Within DFT-PBEsol, MnB4 [Pnnm, orthorhombic] (+3% biaxial strain in the (100) plane) is found to have a longest B–neighbour distance in the first coordination sphere of 2.170 Å and a lattice strain Δd/d0 of the (100) planes of -1.193 %.
V on Sn's site in Cu2BeSnSe4 [I-4] (in the growth that favours it most) was studied in r2SCAN with HSE06 band edges, where its energy of formation for net charge +1 with the electron chemical potential at the VBM equals 0.99 eV, its energy of formation for net charge 0 with the electron chemical potential at the VBM equals 1.15 eV and its energy of formation for net charge -1 with the electron chemical potential at the VBM equals 1.84 eV.
Within DFT-HSE06, Be15PbO16 [P3, trigonal] is found to have a computed smallest direct gap of 5.22 eV.
Within r2SCANh, of the electrons alone, at long wavelengths, Zr3TiO8 [I-42m] is found to have a birefringence Δn of 0.127 and an index of refraction of 2.229.
Within DFT-r2SCAN, Sn2Y2Sr2S [I4/mmm, tetragonal] (remark: metallic, and in good metals electrons carry most of the heat) is found to have a bulk/shear modulus ratio of 1.54, a speed of longitudinal sound waves of 4.42 km/s, a shear wave velocity of 2.61 km/s, a mean sound velocity vm of 2.89 km/s, a Debye characteristic temperature of 269 K and a κL,min of 0.52 W/m·K.
Zn2Hf2C [R-3m, rhombohedral] was studied in DFT-r2SCAN, where its elastic tensor component C11 equals 241 GPa, its elastic tensor component C12 equals 70.8 GPa, its elastic tensor component C13 equals 62.1 GPa, its elastic tensor component C33 equals 150 GPa, its elastic tensor component C44 equals 49.2 GPa and its elastic tensor component C14 equals 22.8 GPa.
Within DFT-HSE06, conduction electrons in SmO2H2Cl [Pnma, orthorhombic] is found to have a thermoelectric power (TEP) at 300 K with doping of 1e+18 per cubic centimetre of -481 uV/K, a thermoelectric power (TEP) at 300 K with doping of 1e+19 per cubic centimetre of -286 uV/K, a thermoelectric power (TEP) at 300 K with doping of 1e+20 per cubic centimetre of -120 uV/K and a thermoelectric power (TEP) at 300 K with doping of 1e+21 per cubic centimetre of -34 uV/K.
Within DFT-HSE06, the H_i–C_As pair in c-BAs is found to have a transition level ε(0/-) measured from the VBM of 1.19 eV and a transition level ε(0/-) measured down from the CBM of 0.64 eV.
K3NbOHF7 [C2/c, monoclinic] was studied in DFT-r2SCAN, where its hole eff. mass (b direction) equals 11 mₑ and its hole effective mass along a direction 15° from [10−1] equals 46 mₑ.
Within DFT-HSE06, Va_Mg in CaMgAsO4F [C2/c, monoclinic] is found to have a transition level ε(3+/2+) measured from the VBM of 0.57 eV, a transition level ε(3+/2+) measured down from the CBM of 5.75 eV, a transition level ε(2+/2-) measured from the VBM of 1.71 eV and a transition level ε(2+/2-) measured down from the CBM of 4.61 eV.
Within DFT-r2SCAN, In2Zn3Au8 [Cmmm, orthorhombic] is found to have an ωp of 6.93 eV, a vF,rms of 10.3 ×10⁵ m/s, a product of resistivity and mean free path of 11.1 ×10⁻¹⁶ Ω m², a plasma frequency along the direction where it is lowest of 6.77 eV, a Drude plasma energy (maximum over directions) of 7.10 eV and an electrical resistivity times electron mean free path (ρ·λ) for transport along the best axis of 10.4 ×10⁻¹⁶ Ω m².
1L SnS on a Bi (0001) electrode was studied in r2SCAN+rVV10, where its unrelaxed separation energy per unit area equals 0.382 J/m^2, its interface distance d equals 3.03 Å, its WF of the contact equals 4.04 eV and its change in E_vac after adding the 2D layer equals 0.00121 eV.
C6H6CaCl2N2O [Pc, monoclinic] was studied in r2SCAN+rVV10 and r2SCAN, where its elastic tensor component C11 equals 26.3 GPa, its elastic tensor component C12 equals 10.1 GPa, its elastic tensor component C13 equals 6.9 GPa, its elastic tensor component C22 equals 34.0 GPa, its elastic tensor component C23 equals 15.2 GPa and its elastic tensor component C33 equals 21.9 GPa.
Within DFT-r2SCAN, CrMg5S6 [C2/m, monoclinic] (remark: has imaginary modes; without LO-TO splitting) is found to have a top zone-centre optical mode of 344 cm-1.
Within DFT-r2SCAN, SrYZn [P4/nmm] is found to have a computed band gap of 0.00 eV.
Within DFT-r2SCAN, Zn3Ca [Cmcm, orthorhombic] is found to have a spectral width of the hyperbolic regime of 0.00 eV and an average interband contribution to Im(ε) in the 800–2500 nm range of 36.
In3AgMg2 [Pmm2, orthorhombic] was studied in DFT-r2SCAN, where its real part of the dielectric constant at a wavelength of 633 nm equals -25 and its imaginary permittivity ε″ at 633 nm equals 15.
Within DFT-r2SCAN, La2Pt3InSi4 [P-4m2] is found to have an ωp of 4.47 eV, a vF,rms of 6.81 ×10⁵ m/s, a product of resistivity and mean free path of 18.0 ×10⁻¹⁶ Ω m², a plasma frequency along the direction where it is lowest of 2.40 eV, a Drude plasma energy (maximum over directions) of 5.20 eV and an electrical resistivity times electron mean free path (ρ·λ) for transport along the best axis of 13.6 ×10⁻¹⁶ Ω m².
NiGaAs [F-43m] was studied in DFT (LDA) (remark: without LO-TO splitting), where its top zone-centre optical mode equals 208 cm-1.
Within HISS, Ni4W [R-3m, rhombohedral] (on the lattice of WPd4) is found to have a computed band gap of 0.00 eV.
Fm-3m CrN(100) on P42/mnm TiO2(100) was studied in r2SCAN+rVV10, where its W_sep equals 1.57 J/m^2, its minimum distance across the interface d_min equals 1.92 Å and its interfacial dipole equals -1.31 eV.
Within DFT-r2SCAN, Sr3MgPtO6 [R-3c] (at 600 K) is found to have a κL along a in a single 100 nm grain of 2.1 W/m·K, a b-axis κph within one 100 nm crystallite of 2.1 W/m·K and a lattice contribution to the thermal conductivity along c within one grain of size 100 nm of 3.0 W/m·K.
Mo3Ru [Immm] was studied in DFT-HSE06, where its formation energy per atom equals 0.12 eV atom⁻¹.
Within GW (G0W0@HSE06), Ca3Sc4O9 [R-3] is found to have a computed band gap of 5.78 eV.